First-principles data

1. La2PdAg in #38: r2SCAN energy above hull 27 meV/atom, cohesive energy 4.24 eV/atom, states at Fermi level 0.98 per eV per atom, unenhanced Sommerfeld coefficient 9.24 mJ/(mol K²), density 7.50 g/cm³
2. CaPtCuGa2 in #129: r2SCAN energy above hull 18 meV/atom, cohesive energy 4.13 eV/atom, states at Fermi level 0.41 per eV per atom, unenhanced Sommerfeld coefficient 4.85 mJ/(mol K²), density 7.97 g/cm³, formation energy with spin-orbit coupling -0.653 eV/atom
3. Ca2PdGa10 in #139: r2SCAN energy above hull 0.0 meV/atom, cohesive energy 3.26 eV/atom, states at Fermi level 0.27 per eV per atom, unenhanced Sommerfeld coefficient 8.2 mJ/(mol K²), density 5.89 g/cm³
4. La4PS3 in #221: r2SCAN+rVV10 energy above hull 0.0 meV/atom, cohesive energy 6.05 eV/atom, states at Fermi level 0.45 per eV per atom, unenhanced Sommerfeld coefficient 8.56 mJ/(mol K²), density 5.49 g/cm³
5. Li3MgRh2O6 in #12: r2SCAN energy above hull 0.0 meV/atom, cohesive energy 4.64 eV/atom, states at Fermi level 0.36 per eV per atom, unenhanced Sommerfeld coefficient 10.2 mJ/(mol K²), density 5.25 g/cm³
6. BaFeN3 in C2/m: r2SCAN energy above hull 146 meV/atom, cohesive energy 4.61 eV/atom, states at Fermi level 0.19 per eV per atom, unenhanced Sommerfeld coefficient 2.30 mJ/(mol K²), density 4.15 g/cm³
7. Hf2Zr4Al3N3 in #15: r2SCAN energy above hull 64 meV/atom, cohesive energy 6.25 eV/atom, states at Fermi level 0.35 per eV per atom, unenhanced Sommerfeld coefficient 10.0 mJ/(mol K²), density 7.25 g/cm³, formation energy with spin-orbit coupling -1.195 eV/atom
8. BaIn3Bi3 in #148: r2SCAN+rVV10 energy above hull 70 meV/atom, cohesive energy 2.87 eV/atom, states at Fermi level 0.27 per eV per atom, unenhanced Sommerfeld coefficient 4.48 mJ/(mol K²), density 7.36 g/cm³, formation energy with spin-orbit coupling -0.315 eV/atom
9. YZnGa3 in #107: r2SCAN energy above hull 43 meV/atom, cohesive energy 3.28 eV/atom, states at Fermi level 0.16 per eV per atom, unenhanced Sommerfeld coefficient 1.95 mJ/(mol K²), density 6.54 g/cm³
10. K3NaCd2F9 in P-3m1: r2SCAN energy above hull 18 meV/atom, cohesive energy 3.50 eV/atom, states at Fermi level 0.20 per eV per atom, unenhanced Sommerfeld coefficient 6.9 mJ/(mol K²), density 3.69 g/cm³
11. Sc4Pd7Ge6 in #229: r2SCAN energy above hull 21 meV/atom, cohesive energy 4.81 eV/atom, states at Fermi level 0.54 per eV per atom, unenhanced Sommerfeld coefficient 21.6 mJ/(mol K²), density 8.00 g/cm³
12. PbMgPuO6 in #163: r2SCAN energy above hull 110 meV/atom, cohesive energy 4.84 eV/atom, states at Fermi level 0.22 per eV per atom, unenhanced Sommerfeld coefficient 4.59 mJ/(mol K²), density 7.88 g/cm³, formation energy with spin-orbit coupling -2.120 eV/atom
13. Mn3AlB4 in Pmmm: r2SCAN energy above hull 0.0 meV/atom, cohesive energy 5.14 eV/atom, states at Fermi level 0.31 per eV per atom, unenhanced Sommerfeld coefficient 5.84 mJ/(mol K²), density 5.47 g/cm³
14. V5CrRu6 in #65: r2SCAN energy above hull 27 meV/atom, cohesive energy 5.65 eV/atom, states at Fermi level 0.83 per eV per atom, unenhanced Sommerfeld coefficient 23.5 mJ/(mol K²), density 9.40 g/cm³
15. La2IrAg in #62: r2SCAN energy above hull 48 meV/atom, cohesive energy 5.03 eV/atom, states at Fermi level 0.76 per eV per atom, unenhanced Sommerfeld coefficient 7.16 mJ/(mol K²), density 8.85 g/cm³, formation energy with spin-orbit coupling -0.546 eV/atom
16. Ba6Si2I3Br in #12: r2SCAN+rVV10 energy above hull 33 meV/atom, cohesive energy 3.76 eV/atom, states at Fermi level 0.15 per eV per atom, unenhanced Sommerfeld coefficient 4.3 mJ/(mol K²), density 4.40 g/cm³, formation energy with spin-orbit coupling -1.350 eV/atom
17. Ba2Pt12Ga7 in P-6: r2SCAN energy above hull 64 meV/atom, cohesive energy 5.09 eV/atom, states at Fermi level 0.40 per eV per atom, unenhanced Sommerfeld coefficient 19.9 mJ/(mol K²), density 14.01 g/cm³, formation energy with spin-orbit coupling -0.665 eV/atom
18. Y2Ta4Al3C3 in #15: r2SCAN energy above hull 0.0 meV/atom, cohesive energy 6.80 eV/atom, states at Fermi level 0.43 per eV per atom, unenhanced Sommerfeld coefficient 12.0 mJ/(mol K²), density 8.83 g/cm³, formation energy with spin-orbit coupling -0.657 eV/atom
19. Ca5Sn3F in #140: r2SCAN energy above hull 0.0 meV/atom, cohesive energy 3.70 eV/atom, states at Fermi level 0.58 per eV per atom, unenhanced Sommerfeld coefficient 12.24 mJ/(mol K²), density 3.83 g/cm³, formation energy with spin-orbit coupling -1.361 eV/atom
20. KNi2In9 in #191: r2SCAN energy above hull 11 meV/atom, cohesive energy 2.84 eV/atom, states at Fermi level 0.30 per eV per atom, unenhanced Sommerfeld coefficient 8.4 mJ/(mol K²), density 6.88 g/cm³
21. BaIn in #51: r2SCAN energy above hull 28 meV/atom, cohesive energy 2.77 eV/atom, states at Fermi level 0.44 per eV per atom, unenhanced Sommerfeld coefficient 2.10 mJ/(mol K²), density 5.64 g/cm³
22. Mg4Ga2Al in #2: r2SCAN energy above hull 82 meV/atom, cohesive energy 2.35 eV/atom, states at Fermi level 0.35 per eV per atom, unenhanced Sommerfeld coefficient 5.81 mJ/(mol K²), density 3.15 g/cm³
23. Ba2AgGa3 in #69: r2SCAN energy above hull 47 meV/atom, cohesive energy 3.04 eV/atom, states at Fermi level 0.55 per eV per atom, unenhanced Sommerfeld coefficient 7.80 mJ/(mol K²), density 5.60 g/cm³
24. TiCrB in #12: r2SCAN energy above hull 107 meV/atom, cohesive energy 5.28 eV/atom, states at Fermi level 0.56 per eV per atom, unenhanced Sommerfeld coefficient 3.99 mJ/(mol K²), density 5.63 g/cm³